Simulation summary

1. yttrium aluminum silicon oxide glass (Y0.42Al0.32Si0.26O1.63): r²SCAN (remark: a learned potential made the glass) calculated energy gap including band tails 4.355 eV